Simulation summary

| compound | space group | theory | result |
|---|---|---|---|
| Pb1 Se1 Sn2 Te2 | #156 | PET-OMat-S (machine-learned potential) | unit cell volume (6 atoms) 193.0 Å³; volume per atom 32.16 Å³ |
| Au1 Co1 Pd1 | #129 | r2SCAN meta-GGA | unit cell volume 87.90 Å³; number of atoms in the cell 6 |